Computed values

r2SCAN with hybrid band edges gives a-Ti₀.₈Mg₀.₂O₁.₈ on a 4H-SiC substrate (remark: a learned potential made the glass) a valence band offset (barrier for holes) of 2.167 eV.
r2SCAN with HSE06 band edges gives a largely disordered Mg₃Ta/a-HfO₂ gate stack, interfacial oxygen 2 nm⁻² (remark: a learned potential made the glass; doubtful) a p-type Schottky barrier height of 4.539 eV.
r2SCAN+rVV10 with HSE06 band edges gives monolayer Bi2Se3 on Bi(0001) (remark: this method failed a lab check: a barrier's change between two contacts, against spectra) a p-type Schottky barrier height of 1.643 eV.
Experiment gives the interface of GaN with Al2O3 a valence band offset of 1.8 eV (in size, film, plasma-enhanced ALD Al2O3, XPS and UPS). r2SCAN with hybrid band edges gives a-Al₂O₃ on a GaN(0001) substrate (remark: a learned potential made the glass; this method failed its lab check) a valence band offset (barrier for holes) of 1.90 eV and an internal photoemission threshold of 5.21 eV.
r2SCAN with HSE06 band edges predicts that Au3W on amorphous HfO2 (remark: a learned potential made the glass; doubtful) has a p-type Schottky barrier height of 3.165 eV.
r2SCAN with HSE06 band edges predicts that an IrNb/a-HfO₂ gate stack (remark: a learned potential made the glass; doubtful) has a p-type Schottky barrier height of 3.886 eV.
r2SCAN with hybrid band edges gives a-Lu₀.₇Al₀.₃O₁.₅ on a GaN substrate (remark: a learned potential made the glass) a valence band offset (barrier for holes) of 1.20 eV.
r2SCAN+rVV10 with HSE06 band edges predicts that monolayer BiOCl on ZrC(100) (remark: this method failed a lab check: a barrier's change between two contacts, against spectra) has a p-type Schottky barrier height of 3.847 eV.
r2SCAN with hybrid band edges gives amorphous Ga0.6Be0.4O0.79N0.34 on GaN (remark: a learned potential made the glass) a valence band offset (barrier for holes) of 0.38 eV.
r2SCAN with HSE06 band edges predicts that a Zn₃Tl/a-ZrO₂ gate stack (remark: a learned potential made the glass; doubtful) has a p-type Schottky barrier height of 4.03 eV.
r2SCAN with hybrid band edges gives amorphous In0.6Sc0.4O1.5 on GaN (remark: a learned potential made the glass) a valence band offset (barrier for holes) of 1.083 eV.
r2SCAN with hybrid band edges predicts that a-B₀.₈Ge₀.₂O₁.₆ on a 4H-SiC substrate (remark: a learned potential made the glass) has a valence band offset (barrier for holes) of 3.581 eV.
r2SCAN with HSE06 band edges predicts that a crystalline Zr/a-HfO₂ gate stack, interfacial oxygen 2 nm⁻² (remark: a learned potential made the glass; doubtful) has a p-type Schottky barrier height of 4.318 eV.
r2SCAN with HSE06 band edges predicts that Ta3Lu on amorphous ZrO2 (remark: a learned potential made the glass; doubtful) has a p-type Schottky barrier height of 4.226 eV.
r2SCAN with HSE06 band edges gives a Co/a-HfO₂ gate stack (remark: a learned potential made the glass; doubtful) a p-type Schottky barrier height of 3.58 eV.
r2SCAN with hybrid band edges gives amorphous Nb0.9Zr0.1O2.45 on monolayer WSe2 (remark: a learned potential made the glass; this method failed its lab check) a valence band offset (barrier for holes) of 4.029 eV.
r2SCAN with HSE06 band edges predicts that crystalline IrTi on amorphous Al2O3 with 2 O/nm² between them (remark: a learned potential made the glass; doubtful) has a p-type Schottky barrier height of 4.07 eV.
r2SCAN with HSE06 band edges gives a crystalline AgTc/a-HfO₂ gate stack (remark: a learned potential made the glass; doubtful) a p-type Schottky barrier height of 3.778 eV.
r2SCAN with HSE06 band edges predicts that a largely disordered V₃Sr/a-Al₂O₃ gate stack, interfacial oxygen 7 nm⁻² (remark: a learned potential made the glass; doubtful) has a p-type Schottky barrier height of 5.236 eV.
r2SCAN with HSE06 band edges gives Ru3Cu on amorphous Al2O3 (remark: a learned potential made the glass; doubtful) a p-type Schottky barrier height of 3.94 eV.
r2SCAN with hybrid band edges predicts that a-Al₀.₈Ge₀.₂O₁.₁₆N₀.₂₉ on a GaN substrate (remark: a learned potential made the glass) has a valence band offset (barrier for holes) of 0.646 eV.
r2SCAN with hybrid band edges predicts that a-Sn₀.₈Hf₀.₂O₂ on a GaN substrate (remark: a learned potential made the glass) has a valence band offset (barrier for holes) of 1.169 eV.
r2SCAN with HSE06 band edges gives crystalline HfVN2 on amorphous Al2O3 with 2 O/nm² between them (remark: a learned potential made the glass; doubtful) a p-type Schottky barrier height of 4.677 eV.
r2SCAN with HSE06 band edges gives an Ag/a-SiO₂ gate stack (remark: a learned potential made the glass; doubtful) a p-type Schottky barrier height of 5.25 eV.
r2SCAN with hybrid band edges gives a-Ge₀.₉Sc₀.₁O₁.₄₂N₀.₃₅ on a 4H-SiC substrate (remark: a learned potential made the glass) a valence band offset (barrier for holes) of 2.198 eV.
r2SCAN with HSE06 band edges predicts that a crystalline IrNi/a-HfSiO₄ gate stack, interfacial oxygen 7 nm⁻² (remark: a learned potential made the glass; doubtful) has a p-type Schottky barrier height of 2.534 eV.
r2SCAN with HSE06 band edges predicts that a GaV/a-HfO₂ gate stack (remark: a learned potential made the glass; doubtful) has a p-type Schottky barrier height of 4.011 eV.
r2SCAN with hybrid band edges predicts that a-AlPO₄ on a GaN substrate (remark: a learned potential made the glass) has a valence band offset (barrier for holes) of 1.833 eV.
r2SCAN with HSE06 band edges gives a NbNi/a-ZrO₂ gate stack (remark: a learned potential made the glass; doubtful) a p-type Schottky barrier height of 3.897 eV.
r2SCAN with HSE06 band edges predicts that a crystalline CdW/a-ZrO₂ gate stack (remark: a learned potential made the glass; doubtful) has a p-type Schottky barrier height of 4.037 eV.
r2SCAN with HSE06 band edges predicts that a Ti₃Fe/a-ZrO₂ gate stack (remark: a learned potential made the glass; doubtful) has a p-type Schottky barrier height of 4.18 eV.
r2SCAN with HSE06 band edges predicts that CdMo on amorphous HfO2 (remark: a learned potential made the glass; doubtful) has a p-type Schottky barrier height of 4.053 eV.